Crystal	Symmetry	Theory	Result
SrSe3	P-421m	r²SCAN+rVV10	cell volume V 205.0 Å³; number of atoms in the cell 8
Ti₂PdZn₅	I4/mmm	r²SCAN	volume of the conventional unit cell (16 atoms) 233.6 Å³
Ni₄In₅Sn₃	P4̄3m	PBEsol	cell volume V 230.8 Å³; number of atoms in the cell 12
BiAsSeTe₂	R3m	PBE+D3(BJ)	cell volume V (hexagonal axes) 425.8 Å³; number of formula units Z 3
La₂Ag₂Ga	C2/m	r²SCAN	unit cell volume 521.2 Å³; number of atoms in the cell 20
Ga₇AlN₄P₄	P3m1	PET-OMat-S (machine-learned potential)	conventional cell volume 257.3 Å³; number of formula units Z 1
IrOsSbTeS2	P21	r²SCAN+rVV10	unit cell volume (Z = 2) 220.9 Å³
Rb₄CoAuC₄	P3̄m1	PBE	unit cell volume 270.9 Å³; number of formula units Z 1; volume per atom 27.09 Å³
AgRh₂Ir₃Sb₄Te₂Se₆	P1̄	r²SCAN+rVV10	conventional cell volume 749.5 Å³; number of formula units Z 2; volume per atom 20.82 Å³
Hf₂VIr₃	R3̄m	r²SCAN	cell volume V (hexagonal axes, Z = 3) 293.4 Å³
CaAuIn2	Cmcm	r²SCAN+rVV10	unit cell volume (16 atoms) 371.8 Å³
SrCoHgGa2	P4/mmm	vdW-DF3-opt2	unit-cell volume (Z = 1) 106.5 Å³; volume per atom 21.29 Å³
ZrTaNbN₃	C2/c	LDA	cell volume 259.4 Å³; number of formula units Z 4
Ti₂SnO₅	C2/m	r²SCAN+rVV10	unit cell volume 404.5 Å³; number of atoms in the cell 32
Hf₄Mo₃C₃N₄	I4mm	PBE	cell volume 318.8 Å³; number of formula units Z 2; volume per atom 11.39 Å³
K₂NiAs₂	Cmcm	r²SCAN	unit-cell volume 527.2 Å³; number of formula units Z 4
SrCa₂Au	P4mm	r²SCAN+SOC	cell volume V (4 atoms) 139.7 Å³
TiMo₂NbS₈	P3m1	optB88-vdW	unit cell volume 227.0 Å³; number of formula units Z 1; volume per atom 18.92 Å³
AgCuCl₄	P1̄	r²SCAN+rVV10	unit cell volume 136.4 Å³; number of formula units Z 1; volume per atom 22.74 Å³
SrPb	P4/mmm	PBEsol	cell volume (Z = 1) 65.23 Å³
FrPbBi	Imm2	HSE06	unit cell volume (Z = 4) 567.8 Å³; volume per atom 47.32 Å³
LaTi₂Al₂₀	Fd3̄m	revPBE	unit cell volume 3262 Å³; number of formula units Z 8
RbKMnCl₅	P4/mmm	r²SCAN+U	volume of the unit cell (Z = 2) 478.2 Å³
CdPSeS₂	C2/m	PET-OMat-S+D3(BJ) (machine-learned potential)	volume of the unit cell 461.4 Å³; number of formula units Z 4; volume per atom 23.07 Å³
rock-salt HfN	Fm3̄m	PBE	unit cell volume (8 atoms) 94.08 Å³; volume per atom 11.76 Å³
Pb4TeSe3	Pm-3m	LDA	cell volume V 226.3 Å³; number of formula units Z 1
Zn3STe2	Cc	PET-MAD-S 1.6 (machine-learned potential)	unit cell volume (Z = 4) 604.8 Å³; volume per atom 25.20 Å³
NiAs-type TiTe	P6₃/mmc	PBE	cell volume 84.98 Å³; number of atoms in the cell 4
RbBa₃O₂	Pmmn	r²SCAN	unit cell volume (12 atoms) 598.1 Å³
In2BN3	P3m1	PET-OMat-S (machine-learned potential)	unit cell volume (12 atoms) 152.6 Å³
ScAl₂Ga₆	P6/mmm	r²SCAN-L	unit-cell volume 155.4 Å³; number of formula units Z 1
GeSiCSn	P4̄m2	r²SCAN+rVV10	unit cell volume 144.7 Å³; number of atoms in the cell 8; volume per atom 18.09 Å³